Calculated properties

| formula | space group | method | E above hull [meV per atom] | cohesive energy of the solid [eV atom⁻¹] | crystallographic density D$_x$ [g cm⁻³] | formation energy with SOC [eV atom⁻¹] |
|---|---|---|---|---|---|---|
| LiH$_4$IO$_6$·H$_2$O | P$\bar{1}$ | r²SCAN+rVV10 | 20 | 3.44 | 3.19 | -0.969 |